DFT results

## WHfSi₄ [F222, orthorhombic]
PBEsol results
cell volume: 347.3 Å³
number of atoms in the cell: 24

## MgGeN₂ [P3m1, trigonal]
PBEsol results
cell volume (4 atoms): 47.88 Å³

## Ta₂Ce₃N₆ [I4/mmm, tetragonal]
r2SCAN results
cell volume: 322.1 Å³
number of atoms in the cell: 22
volume per atom: 14.64 Å³

## DyVO4 [Pbcn]
r2SCAN results
cell volume (24 atoms): 291.6 Å³
volume per atom: 12.15 Å³

## MnZn8 [C2/m]
r2SCAN results
cell volume (Z = 2): 277.6 Å³

## La₃As₂Sb [P3̄m1, trigonal]
HSE06 results
cell volume (6 atoms): 187.3 Å³

## MgCN₂ [R3̄m, rhombohedral]
PBEsol results
cell volume (hexagonal axes, 12 atoms): 129.9 Å³

## rock-salt LaTe [Fm-3m]
PBE results
cell volume (8 atoms): 273.6 Å³

## TcVCl₆ [P31c, trigonal]
r²SCAN+rVV10 results
cell volume (Z = 2): 347.8 Å³

## SrMg5Ge2 [Immm]
r2SCAN results
cell volume (16 atoms): 374.2 Å³
volume per atom: 23.39 Å³

## PtLu₂ [Pnma, orthorhombic]
r2SCAN results
cell volume: 278.5 Å³
number of atoms in the cell: 12

## VTiN [P4/mmm, tetragonal]
LDA results
cell volume: 32.92 Å³
number of formula units Z: 1
volume per atom: 10.97 Å³

## Hf₃ScC₄ [P2₁/m, monoclinic]
r2SCAN results
cell volume (Z = 8): 823.0 Å³

## SnHfS₂Se₂ [P3m1, trigonal]
PBE+D3(BJ) results
cell volume: 141.5 Å³
number of atoms in the cell: 6

## Al₄NiCa [Cmcm, orthorhombic]
r2SCAN results
cell volume: 417.6 Å³
number of formula units Z: 4
volume per atom: 17.40 Å³

## Pd₁₂NiMg₃B₂ [R3m, rhombohedral]
PBEsol results
cell volume (hexagonal axes, Z = 3): 757.6 Å³
volume per atom: 14.03 Å³

## Sc3Al2InN6 [P31m]
rev-vdW-DF2 results
cell volume (12 atoms): 158.4 Å³

## In₂Al₃N₃Sb₂ [Cm, monoclinic]
PET-OMAD-S (machine-learned potential) results
cell volume: 367.2 Å³
number of atoms in the cell: 20

## NiAu2Zn3 [P4/mmm]
HSE06 results
cell volume (6 atoms): 87.41 Å³

## Ni₂PdGe₂ [Pm, monoclinic]
r2SCAN results
cell volume: 133.8 Å³
number of atoms in the cell: 10

## Y3NiGa [C2/m]
r2SCAN results
cell volume (Z = 4): 485.8 Å³
volume per atom: 24.29 Å³

## GaAlAs₂ [Cm, monoclinic]
MACE-MPA-0+D3(BJ) (machine-learned potential) results
cell volume (24 atoms): 550.5 Å³

## Ti₈B₁₆H [P3m1, trigonal]
r2SCAN results
cell volume: 206.2 Å³
number of formula units Z: 1

## KFe2As2 [I4/mmm]
CHGNet 0.3.0 (machine-learned potential) results
cell volume: 203.2 Å³
number of formula units Z: 2